crystal & space group & method & real relative permittivity (n² − k²) at 633 nm & imaginary permittivity ε″ at 633 nm \\
\hline
Ca$_{2}$Ni$_{4}$As$_{3}$P & P$\bar{4}$m2 & DFT (r2SCAN) & -5.3 & 9.7 \\
barium nickel silicide (BaNiSi) & Pnma & DFT (r2SCAN) & 0.47 & 9.7 \\
lanthanum ruthenium phosphide (LaRu$_{4}$P$_{4}$) & P4/mmm & DFT (r2SCAN) & 6.2 & 17 \\
Y2Pd9Sb & P4/mmm & DFT (r2SCAN) & 5.9 & 21 \\
Sc-Ni-Ir compound Sc$_{3}$NiIr$_{2}$ & Cmmm & DFT (r2SCAN) & -4.6 & 10 \\
La3Cu2Ag & P4/mmm & DFT (r2SCAN) & -3.0 & 13 \\
Pt-Sn-Bi compound PtSnBi$_{3}$ & C2/m & r2SCAN+rVV10 & -8.3 & 36 \\
Mg-Ti-Rh compound MgTi$_{5}$Rh$_{6}$ & Immm & DFT (r2SCAN) & 6.6 & 15 \\